Simulation summary

DFT-r2SCAN gives Ir-site Rh in La₃IrO₇ (Cmcm, #63) (site fraction 1/4) a density of states within about 0.4 eV of the Fermi level of 0.220 states/eV per atom, a spin polarisation near the Fermi level of -79.51 %, a net spin moment of the cell of 8 μB and a largest spin moment on one atom of 1.084 μB.

LDA+SOC gives HfZrSe₂Te₂ (P-3m1, #164) a density of states within about 0.4 eV of the Fermi level of 0.298 states/eV per atom.

DFT-PBEsol gives a neutral Sr vacancy in SrAlSi2 (P-3m1) (32-atom cell) a density of states within about 0.4 eV of the Fermi level of 0.282 states/eV per atom.

MS-PBEl predicts that Ni2Cu13 (P-1) has a density of states within about 0.4 eV of the Fermi level of 0.423 states/eV per atom.